Computed values

Task: estimate the rVV10 result for trigonal Mg2Al2S3Te2 [#164] (-2.4% biaxial strain parallel to (0001)).
Answer: frequency of the lowest Γ-point optical mode (negative values denote imaginary frequencies) 31.11 1/cm

Q: What does r²SCAN+SOC give for tetragonal CuCd2GaTe4 [#121] (remark: The undoped crystal's own electrons and holes change the coefficient by 10 μV/K or more up to 10¹⁹ per cm³ at 900 K, and the second set's often at heavier doping and lower temperature too. Those values hang on the gap, and on giving electrons and holes the same relaxation time. r2SCAN usually makes a gap too narrow. HSE06 gives these bands a gap of 1.09 eV)?
A: The undoped thermopower at 600 K with ∇T along a is -384 μV/K, the undoped thermopower at 900 K with ∇T along a is -265 μV/K, the thermopower S (undoped, c direction, 600 K) is -337 μV/K and the thermopower S (undoped, c direction, 900 K) is -190 μV/K.

Task: estimate the WC result for trigonal Sn5C [#156].
Answer: density of states within about 0.2 eV of the Fermi energy 0.302 states/eV per atom

Q: What does HSE06+SOC give for holes in the valence band of antiferroelectric NaCN [#59]?
A: The S at carrier concentration 1e+18 cm⁻³ and T = 900 K is 814 μV/K, the S at carrier concentration 1e+19 cm⁻³ and T = 900 K is 616 μV/K, the S at carrier concentration 1e+20 cm⁻³ and T = 900 K is 418 μV/K and the S at carrier concentration 1e+21 cm⁻³ and T = 900 K is 224 μV/K.

Q: What does r²SCAN give for orthorhombic YFe5Ga7 [#44]?
A: The mean atoms-in-molecules (AIM) charge on Y is 1.62 e, the mean atoms-in-molecules (AIM) charge on Fe is -0.08 e and the mean atoms-in-molecules (AIM) charge on Ga is -0.17 e.

Q: What does LDA give for a Li_i^× center in carbon nitride imide (HC2N3) (72-atom simulation cell, with respect to the elemental phases) (remark: doubtful: it includes the strain energy of another functional's geometry)?
A: The ΔE_f is 2.66 eV.

Task: estimate the r²SCAN result for CaLu2S4 [Pnma].
Answer: highest polar LO phonon frequency 342 1/cm

Q: What does r²SCAN with HSE06 band edges give for F on O's site in BaAs2O6 [C2/c] (site 8f at 0.18 0.38 0.04, in the growth that favours it most)?
A: The formation energy for E_F in the middle of the band gap is 0.57 eV.

Q: What does r²SCAN+rVV10 give for monoclinic C4H8N12O6 [#14]?
A: The nitrogen 2p occupation number per atom is 3.0 and the mean energy of the filled nitrogen 2p states measured from the valence band edge is -5.73 eV.

Task: estimate the r²SCAN+rVV10 result for HgS [P42/mnm].
Answer: mean atoms-in-molecules (AIM) charge on Hg 0.60 e and mean atoms-in-molecules (AIM) charge on S -0.60 e

Q: What does r²SCAN+U give for monoclinic RbVF4·2H2O [#15]?
A: The pressure derivative of the band gap is -22.7 meV/GPa, the computed derivative of the band gap with respect to ln V is 0.52 eV, the computed change in the smallest direct energy gap per unit volumetric strain is 0.48 eV, the logarithmic derivative of the magnetic moment with respect to volume is 0.01 and the incompressibility K is 23.1 GPa.

Task: estimate the r²SCAN+rVV10 result for orthorhombic RbMg2Cl5 [#63].
Answer: V_zz(Rb) -3.59 ×10²¹ V/m², EFG asymmetry (Rb) 0.34, Rb quadrupolar coupling constant C_Q (absolute value) 11.6 MHz, highest Rb NQR frequency 5.91 MHz, V_zz(Mg) 1.40 ×10²¹ V/m² and EFG asymmetry (Mg) 0.40

Q: What does r²SCAN give for trigonal SrBiOsO6 [#163]?
A: The site-resolved magnetic moment (Os) is 0.53 μB.

Q: What does Boltzmann equation in r²SCAN+rVV10 give for NbReS4 [Pmma] (temperature: 300) (remark: relaxed again to a volume 8% larger than its try's)?
A: The Tr(κ_L)/3 at 300 K from DFT (r2SCAN) and the Boltzmann transport equation is 55.29 W m-1 K-1, the κ_lat along the lowest-conductivity axis (T = 300 K, r2SCAN+rVV10) is 3.13 W m-1 K-1, the κ_L,max/κ_L,min at 300 K (r2SCAN, BTE) is 29.62, the mode-averaged phonon linewidth normalized by frequency at 300 K in r2SCAN with van der Waals corrections is 0.2 % and the coherence fraction κ_C/(κ_P + κ_C) at 300 K from r2SCAN BTE calculations is 0.07 %.

Q: What does r²SCAN give for orthorhombic Ba2Mg3Zn4 [#64]?
A: The V_zz(Ba) is 2.08 ×10²¹ V/m², the EFG asymmetry (Ba) is 0.61, the Ba quadrupolar coupling constant C_Q (absolute value) is 11.9 MHz and the highest Ba NQR frequency is 6.29 MHz.

Q: What does HSE give for hexagonal Na2CO3?
A: The computed smallest direct gap is 4.985 eV.